Calculated properties

[r2SCAN+rVV10 with HSE06 band edges] P-6m2 GaSe(0001) on Immm Na2PtO2(001), fit 3: valence-band edge of GaSe above that of Na2PtO2 = -0.549 eV, conduction-band edge of GaSe above that of Na2PtO2 = -1.96 eV
[r2SCAN+rVV10 with HSE06 band edges] FeP2(101) [Pnnm]/Si(100) [Fd-3m] interface: valence-band edge of FeP2 above that of Si = -0.522 eV, conduction-band edge of FeP2 above that of Si = -0.0236 eV
[r2SCAN+rVV10] MgGeP2(110) [I-42d]/CuAlSe2(110) [I-42d] interface (remark: not checked against measurements): valence-band edge of MgGeP2 above that of CuAlSe2 = -0.40 eV, conduction-band edge of MgGeP2 above that of CuAlSe2 = -0.24 eV
[r2SCAN+rVV10 with HSE06 band edges] HfZrO4(10-2) [P2_1] [ferroelectric hafnia (210)]/ZnGeN2(010) [Pna2_1] interface: valence-band edge of HfZrO4 above that of ZnGeN2 = -1.38 eV, conduction-band edge of HfZrO4 above that of ZnGeN2 = 1.07 eV
[r2SCAN+rVV10 with HSE06 band edges] LiI(110) [Fm-3m]/GeTe(11-20) [R3m] interface: valence-band edge of LiI above that of GeTe = -2.02 eV, conduction-band edge of LiI above that of GeTe = 2.24 eV
[r2SCAN+rVV10 with HSE06 band edges] P41212 MgAs4(101) on P312 SrGeTeO6(11-20): valence-band edge of MgAs4 above that of SrGeTeO6 = 3.13 eV, conduction-band edge of MgAs4 above that of SrGeTeO6 = -0.717 eV
[r2SCAN+rVV10 with HSE06 band edges] F-43m BAs(110) on I4/mmm Ba2ZrS4(101), fit 3: valence-band edge of BAs above that of Ba2ZrS4 = 0.860 eV, conduction-band edge of BAs above that of Ba2ZrS4 = 1.25 eV
[r2SCAN+rVV10 with HSE06 band edges] BaWO4(001) [I4_1/a]/ZnSb(100) [Pbca] interface: valence-band edge of BaWO4 above that of ZnSb = -3.96 eV, conduction-band edge of BaWO4 above that of ZnSb = 1.59 eV
[r2SCAN+rVV10 with HSE06 band edges] Pnma LaLuO3(001) on Pn-3m Cu2O(110): valence-band edge of LaLuO3 above that of Cu2O = -1.89 eV, conduction-band edge of LaLuO3 above that of Cu2O = 2.72 eV
[r2SCAN+rVV10 with HSE06 band edges] AlInP2(001) [P-4m2] [zincblende (100)]/SrTiO3(100) [Pm-3m] interface, lattice match 3: valence-band edge of AlInP2 above that of SrTiO3 = 1.90 eV, conduction-band edge of AlInP2 above that of SrTiO3 = 0.753 eV
[r2SCAN+rVV10 with HSE06 band edges] AlNbO4(20-1) [C2/m]/SiO2(10-10) [P3_221] interface: valence-band edge of AlNbO4 above that of SiO2 = 1.85 eV, conduction-band edge of AlNbO4 above that of SiO2 = -0.90 eV
[r2SCAN+rVV10 with HSE06 band edges] TaON(100) [P2_1/c]/Bi2Se3(0001) [R-3m] interface: valence-band edge of TaON above that of Bi2Se3 = -1.58 eV
[r2SCAN+rVV10 with HSE06 band edges] CaSnO3(01-12) [R-3]/GaP(110) [F-43m] interface: valence-band edge of CaSnO3 above that of GaP = -2.95 eV, conduction-band edge of CaSnO3 above that of GaP = -0.36 eV
[r2SCAN+rVV10 with HSE06 band edges] I222 Ag2BaSnS4(001) on F-43m HoAuSn(110) (remark: 4f levels left out): valence-band edge of Ag2BaSnS4 above that of HoAuSn = -0.77 eV, conduction-band edge of Ag2BaSnS4 above that of HoAuSn = 0.51 eV
[r2SCAN+rVV10 with HSE06 band edges] MgGeP2(001) [I-42d]/CdGeAs2(100) [I-42d] interface (remark: not checked against measurements): valence-band edge of MgGeP2 above that of CdGeAs2 = -0.76 eV, conduction-band edge of MgGeP2 above that of CdGeAs2 = 0.87 eV
[r2SCAN+rVV10 with HSE06 band edges] Bi2Te3(0001) [R-3m]/LaSeF(0001) [P6_3/mmc] interface: valence-band edge of Bi2Te3 above that of LaSeF = -0.746 eV, conduction-band edge of Bi2Te3 above that of LaSeF = -2.93 eV
[r2SCAN+rVV10] AlInAs2(001) [P-4m2] [zincblende (100)]/MgSiAs2(001) [I-42d] interface, lattice match 2 (remark: not checked against measurements): valence-band edge of AlInAs2 above that of MgSiAs2 = 0.12 eV, conduction-band edge of AlInAs2 above that of MgSiAs2 = -0.20 eV
[r2SCAN+rVV10 with HSE06 band edges] NaCl(100) [Fm-3m]/LaOF(100) [P4/nmm] interface, lattice match 2: valence-band edge of NaCl above that of LaOF = -0.563 eV, conduction-band edge of NaCl above that of LaOF = -0.271 eV
[r2SCAN+rVV10 with HSE06 band edges] Cu2GeSe3(010) [Cc]/BP(110) [F-43m] interface: valence-band edge of Cu2GeSe3 above that of BP = 0.26 eV, conduction-band edge of Cu2GeSe3 above that of BP = -1.21 eV
[r2SCAN+rVV10 with HSE06 band edges] CdZnTe2(100) [P-4m2] [zincblende (110)]/Si(110) [Fd-3m] interface: valence-band edge of CdZnTe2 above that of Si = -0.51 eV, conduction-band edge of CdZnTe2 above that of Si = -0.10 eV
[r2SCAN+rVV10 with HSE06 band edges] As2Te3(201) [C2/m]/HfO2(001) [P4_2/nmc] interface: valence-band edge of As2Te3 above that of HfO2 = 3.61 eV, conduction-band edge of As2Te3 above that of HfO2 = -2.03 eV
[r2SCAN+rVV10 with HSE06 band edges] Pca21 ZrO2(110) on F-43m InAs(110): valence-band edge of ZrO2 above that of InAs = -3.44 eV, conduction-band edge of ZrO2 above that of InAs = 1.77 eV
[HSE06 hybrid DFT] F-43m ZnTe(110) on I-42d CuAlTe2(110): valence-band edge of ZnTe above that of CuAlTe2 = -0.23 eV
[r2SCAN+rVV10 with HSE06 band edges] AlGaAs2(100) [P-4m2] [zincblende (110)]/BaTiO3(110) [P4mm] interface: valence-band edge of AlGaAs2 above that of BaTiO3 = 3.27 eV, conduction-band edge of AlGaAs2 above that of BaTiO3 = 1.74 eV